Calculated properties

r²SCAN gives Rb7TlTe4 [R-3m] a total spin moment per formula unit of 0.00 μB.
GGA-PBEsol predicts that Bi3Te4 [R-3m] has a total spin moment per formula unit of 0.00 μB.